monoclinic Sr3W2O9 in C2/c, no. 15 by r2SCAN meta-GGA => maximum polar LO phonon wavenumber 897 cm^-1
cubic perovskite RbMgF3 in Pm-3m by r2SCAN meta-GGA => maximum polar LO phonon wavenumber 507 cm^-1
Ba2LaBiO6 in R-3 by r2SCAN meta-GGA => maximum polar LO phonon wavenumber 614 cm^-1
MnN2S2 in P-1 by r2SCAN+rVV10 and PBEsol+U => maximum polar LO phonon wavenumber 2401 cm^-1